Computed values

Calculations on CuMnS2 (space group Pmma) with DFT-r2SCAN yield a magnetic moment of 4.01 μB/formula unit.

With HSEsol, we obtain for Cs2AgBiBr6 (space group C2) a total magnetic moment per formula unit of 0.00 μB.

With DFT-r2SCAN, we obtain for LiNb2Ir2Ga2 (space group P-4m2) a magnetic moment of 0.00 μB/formula unit.

With PBE+U, we obtain for NaO12Sr4V3 (space group Im-3m) a net moment of 0.00 μB/formula unit.